DFT results

Cu1 F1 Ho1 P1 in P4/nmm, temperature: 300 | r2SCAN meta-GGA | Seebeck coefficient at zero doping and T = 300 K supported by both carrier scattering models -35 μV K⁻¹